First-principles data

Compound	Space group	System	Functional	Electronic heat capacity coefficient γ [mJ/(mol K²)]
CoAgInSb	P2/m	-	PBEsol+DMFT	8.988
CoPd2Al3	P4/mmm	-	PBEsol+DMFT	14.934
ordered Sr0.5Ca0.5Ni4Sn2	I422	+0.8% biaxial strain in the (110) plane	PBEsol+DMFT	13.314
Fe2AlS2	I4/mmm	on the lattice of Fe2TlS2	PBEsol+DMFT	4.705
Ni5Cd	P4/mmm	-	PBEsol+DMFT	92.70
Zr2RhAu	P4/mmm	-	PBEsol+DMFT	9.244
ordered Ta0.5Nb0.5Sn2	I422	-	PBEsol+DMFT	4.503
PdNi2InSb	P3m1	at 10 GPa	PBEsol+DMFT	6.950
LiCo2SbSe4	I-42m	-0.5% biaxial strain in the (001) plane	PBEsol+DMFT	40.344
Co4Ag3	R-3m	-0.75% uniaxial strain along [11-20]	PBEsol+DMFT	112.00
(11-20)-oriented VMoN2 surface	P-6m2	5.6 Å film	PBEsol+DMFT	9.592
MgCo2BiO6	R3	-3% biaxial strain in the (0001) plane, other dimensions held	PBEsol+DMFT	10.96
Co2Cu	I4/mcm	-	PBEsol+DMFT	111.48
Fe3Si2	R-3m	-	PBEsol+DMFT	57.50
MoPt3	P6_3/mmc	-	PBEsol+DMFT	8.340
(110)-oriented Pt4NiAg surface	P4/mmm	5.8 Å film	PBEsol+DMFT	27.258